Computed values

* scandium oxysulphide (P2_1/m): DFT (r2SCAN) unit cell volume 146.7 Å³, number of atoms in the cell 10, volume per atom 14.67 Å³
* Pd2Fe7 (P-31m): HSEsol (remark: doubtful: the cells may be in different spin or electronic states, so their differences needn't come from the stated change) unit cell volume (9 atoms) 116.2 Å³, volume per atom 12.91 Å³
* Li2CuAs (F-43m): DFT-PBE cell volume 214.7 Å³, number of formula units Z 4, volume per atom 13.42 Å³
* cobalt metal (Fm-3m): DFT (r2SCAN) conventional cell volume (4 atoms) 43.40 Å³, volume per atom 10.85 Å³
* Ca47CrSn16O16 (I4/mmm): DFT (r2SCAN) cell volume V 3552 Å³, number of formula units Z 2, volume per atom 22.20 Å³
* Ti2V3CN4 (P-6m2): rev-vdW-DF2 cell volume 91.70 Å³, number of formula units Z 1
* Sr3IrO6 (R-3): r2SCAN+rVV10 cell volume (hexagonal axes, 60 atoms) 945.0 Å³
* Mg6Bi2N (Fm-3m): hybrid DFT (HSE06) conventional cell volume 738.3 Å³, number of atoms in the cell 36
* corundum-type In2O3 (R-3c): DFT (r2SCAN) cell volume (hexagonal axes, Z = 6) 382.5 Å³, volume per atom 12.75 Å³
* strontium thioaluminate (I422): DFT (r2SCAN) cell volume V (14 atoms) 331.0 Å³, volume per atom 23.64 Å³
* ScBr2Cl (Immm): r2SCAN+rVV10 unit cell volume (8 atoms) 223.8 Å³
* Mo3HfS7Te (P3m1): rVV10 unit-cell volume 243.7 Å³, number of formula units Z 1, volume per atom 20.31 Å³
* C6Al2Cl10N2S4 (P-1): PET-MAD-S 1.6+D3(BJ) (machine-learned potential) volume of the conventional unit cell 523.5 Å³, number of atoms in the cell 24
* SrPtSn (C2/m): DFT (r2SCAN) unit cell volume 320.8 Å³, number of formula units Z 4
* ordered Mg0.75Cd0.25F2 (Immm): PET-MAD-S 1.6 (machine-learned potential) unit cell volume 286.1 Å³, number of atoms in the cell 24
* Mg3N6Te2 (C2/m): r2SCAN+rVV10 unit cell volume (Z = 2) 250.6 Å³, volume per atom 11.39 Å³
* InS (I4/mcm): DFT-PBE unit cell volume 424.1 Å³, number of atoms in the cell 16
* RbPbI2Br (Pmmm): DFT-PBEsol volume of the unit cell (5 atoms) 215.3 Å³
* CuSeS3 (P21): r2SCAN+rVV10 cell volume V (80 atoms) 1597 Å³, volume per atom 19.96 Å³
* Ge3As2Se6 (R-3m): vdW-DF-cx unit cell volume (hexagonal axes) 730.6 Å³, number of atoms in the cell 33
* kagome iron monostannide (P6/mmm): DFT (r2SCAN) unit cell volume 110.2 Å³, number of formula units Z 3, volume per atom 18.37 Å³
* AgCuAl2Se4 (I-4): LC-ωPBE unit cell volume 360.3 Å³, number of formula units Z 2
* Fe3Pt2PdNi6 (Pmm2): SevenNet-l3i5 (machine-learned potential) unit cell volume (12 atoms) 148.9 Å³, volume per atom 12.41 Å³
* NbNi3 (Pmmn): DFT (LDA) unit-cell volume 92.68 Å³, number of formula units Z 2
* α-ditantalum carbide (P-3m1): hybrid DFT (HSE06) unit-cell volume (3 atoms) 41.21 Å³
* Zr3S3SeTe2 (P31m): r2SCAN+D3(BJ)-ATM volume of the conventional unit cell (Z = 1) 237.8 Å³, volume per atom 26.42 Å³
* Hf2Ti3Si4 (P2_1/c): DFT (r2SCAN) unit cell volume 286.0 Å³, number of formula units Z 2, volume per atom 15.89 Å³
* Fe19Ga3GeTe4 (Pmm2): DFT (r2SCAN) unit cell volume (27 atoms) 408.0 Å³, volume per atom 15.11 Å³
* Na3InPu3Se8 (R-3m): r2SCAN+rVV10 volume of the unit cell (hexagonal axes, Z = 3) 1219 Å³
* CoNi2 (Immm): DFT (r2SCAN) cell volume V 63.24 Å³, number of atoms in the cell 6
* SrTe2 (Pnma): r2SCAN+rVV10 cell volume V (12 atoms) 395.5 Å³, volume per atom 32.96 Å³
* BaZnSn (P-6m2): DFT (r2SCAN) unit cell volume 95.07 Å³, number of formula units Z 1